With GGA-PBEsol, we obtain for sphalerite zinc telluride (ZnTe) a mean linear thermal expansion coefficient at 300 K of 7.804 10⁻⁶/K, a mean Grüneisen parameter at 300 K of 0.847, a heat capacity at constant pressure at 300 K of 48.30 J/(mol K) and an entropy at 298.15 K of 81.46 J/(mol K). Experimentally, ZnTe (F-43m) has a linear thermal expansion coefficient of 8.2 10⁻⁶/K (300 K), a Grüneisen parameter of 0.07 (zincblende, low-temperature limit, from thermal expansion), a heat capacity of 51 J/(mol K) (cubic, 300 K) and a standard entropy of 77.8 J/(mol K) (zincblende, 298 K).